Simulation summary

With DFT (r2SCAN), we obtain for YCoGa$_{2}$ [Cmcm] a volume of the unit cell of 275.7 Å³ and a number of atoms in the cell of 16.

With DFT (PBEsol), we obtain for Ga$_{2}$MnSi [Fm$\bar{3}$m] (remark: not the ground state) a volume of the unit cell of 243.7 Å³ and a number of formula units Z of 4.